* Nb₂RhIr₃ [Cmmm, no. 65]: DFT (r2SCAN) 4d-projected electron count per Nb site in the occupied bands 4.1, niobium 4d band centre (filled states only, Fermi level at zero) -3.58 eV, 4d-projected electron count per Rh site in the occupied bands 8.2, rhodium 4d band centre (filled states only, Fermi level at zero) -3.47 eV, 5d-projected electron count per Ir site in the occupied bands 7.9, iridium 5d band centre (filled states only, Fermi level at zero) -3.61 eV